Calculated properties

AuGeAs2 in C2/m by r²SCAN -> cell volume V 161.5 Å³, number of formula units Z 2
C6H16Ag2Br4N2 in P21/c, #14 by r²SCAN+rVV10 -> cell volume V (Z = 2) 699.0 Å³
β-dicalcium silicate in P21/c, #14 by r²SCAN -> cell volume V 343.3 Å³, number of formula units Z 4, volume per atom 12.26 Å³
Sn2Cu in Fm-3m, #225 by rSCAN -> cell volume V 265.9 Å³, number of atoms in the cell 12
Ni2Co in Fmmm, #69 by PET-OMat-S (machine-learned potential) -> cell volume V (Z = 4) 129.4 Å³
TlAsF6 (thallium hexafluoroarsenate) in R-3, #148 by GGA-PBEsol -> cell volume V (hexagonal axes) 376.9 Å³, number of atoms in the cell 24
YAuGe in P63mc by GGA-PBEsol -> cell volume V (Z = 2) 121.7 Å³
GeSi2O6 in C2 by PBE0 -> cell volume V 239.6 Å³, number of formula units Z 2
Mn (manganese) in Im-3m, #229 by GGA-PBEsol -> cell volume V (2 atoms) 20.92 Å³
Pt3LaSi in P4mm, #99 by r²SCAN -> cell volume V (5 atoms) 93.70 Å³
CuSrSe2 in P4/mmm, #123 by GGA-PBEsol -> cell volume V (Z = 1) 97.25 Å³
LaCuOTe in P4/nmm by optB88-vdW -> cell volume V 164.4 Å³, number of formula units Z 2
Cd3InTa2Pd18 in I4mm by PET-OMAD-S (machine-learned potential) -> cell volume V 736.0 Å³, number of formula units Z 2
Cr5Ti in C2/m, #12 by r²SCAN-L -> cell volume V 143.7 Å³, number of formula units Z 2, volume per atom 11.97 Å³
AlGaNP in P3m1, #156 by PET-OMat-S (machine-learned potential) -> cell volume V (4 atoms) 63.70 Å³
Mg5S4Se in I4/mmm, #139 by DFT-LDA -> cell volume V 348.6 Å³, number of atoms in the cell 20